Calculations on a randomly substituted solid solution of SnxNb1−xSe2 (x = 0.762) [P-3m1, no. 164] with DFT-HSE06 yield a computed band-gap energy of 0.51 eV.
With r2SCAN+U, we obtain for trigonal Ba1 Mn1 O8 P2 [P-3, no. 147] a computed band-gap energy of 2.43 eV.
Calculations on monoclinic cadmium tetraphosphide (CdP4) [P21/c, no. 14] with DFT (LDA) yield a computed band-gap energy of 0.06 eV. In experiments on it, the band gap is 1.0 eV (monoclinic).
With DFT-HSE06, we obtain for rhombohedral La1 Na6 Sb3 [R-3m, no. 166] a computed band-gap energy of 0.60 eV.